Computed values

Crystal & Symmetry & System & lab value & Theory & Result \\
\hline
Rb3CdB5O10 & P2_1/c & - & - & DFT (r2SCAN) & bulk over shear modulus 3.38; longitudinal sound speed 3.60 km/s; transverse sound speed 1.66 km/s; mean sound speed 1.87 km/s; Debye temperature 225 K; minimum lattice thermal conductivity 0.63 W/(m K) \\
AlB2-type HfB2 & P6/mmm & - & resistivity 10 μΩ cm & DFT (PBEsol) & phonon-limited resistivity at 300 K 4.7 μΩ cm \\
LaY3O6 & C2 & Mg on La's site, site 2a at 0 0 0 & - & r2SCAN with HSE06 band edges & zero phonon line (electron capture at charge 0) 4.05 eV; relaxation energy (electron capture at charge 0) 1.05 eV; mean phonon energy (electron capture at charge 0) 49 meV; lower bound on the Huang Rhys factor (electron capture at charge 0) 21.3; classical barrier to nonradiative capture (electron capture at charge 0) 2.14 eV; emission peak if radiative (electron capture at charge 0) 3.00 eV \\
Pb15Tm8ZnSb8O48 & P1 & - & - & r2SCANh & formation energy -2.09 eV/atom \\